Calculated properties

BeAg₂SnSe₄ (beryllium silver tin selenide) (space group I-4)
functional: DFT (PBEsol)
ΔHf: -0.34 eV per atom

LaNbSi3 (space group P63/mmc)
functional: hybrid DFT (HSE06)
density of electronic states g(E) within roughly 0.2 eV on either side of the Fermi level: 0.334 states/eV per atom

WPt₂Cu intermetallic (space group P4/mmm)
functional: hybrid DFT (HSE06)
lowest Γ-point phonon frequency excluding acoustic modes (imaginary reported as negative): 103.4 cm-1

SrRhCuSb₂ (strontium rhodium copper antimonide) (space group P4/nmm)
functional: DFT (r2SCAN)
bandwidth of hyperbolic dispersion: 0.00 eV
avg. Im ε_inter for λ from 800 to 2500 nm: 24

Na₂BiNpO₆ (sodium bismuth neptunium oxide) (space group P2₁/c)
functional: DFT (r2SCAN)
average QTAIM charge of Na: 0.89 e
average QTAIM charge of Bi: 2.05 e
average QTAIM charge of Np: 2.91 e
average QTAIM charge of O: -1.12 e

farringtonite-type Co₂MgO₈P₂, 600 K
functional: r2SCAN+U
phonon frequency below which 50% of the heat is carried: 69 cm-1
phonon frequency below which 90% of the heat is carried: 203 cm-1

La₂IrO₅ (lanthanum iridium oxide) (space group I4/m)
functional: DFT (r2SCAN)
remark: without LO-TO splitting
highest Γ-point phonon frequency: 736 cm-1

HfNb₃O₈ (hafnium niobium oxide) (space group R-3m), biaxial ε∥ = -1%, (0001) plane
functional: DFT (r2SCAN)
remark: doubtful
minimum first-shell distance around Hf: 2.180 Å
longest center-to-vertex distance in the Hf coordination polyhedron: 2.197 Å